Computed values

* gamma-SeO2: r2SCAN+rVV10 D_calc 4.42 g cm⁻³, energy relative to the most stable decomposition products -193 meV/atom, E_coh per atom 3.55 eV atom⁻¹; vs measured: SeO2 (downeyite, P42/mbc): density 4.161 g/cm³ (X-ray)
* CsCuPSe3 (P21/c, #14): HSE06 theoretical minimum direct band gap 2.66 eV, theoretical band-gap energy (incl. SOC) 2.42 eV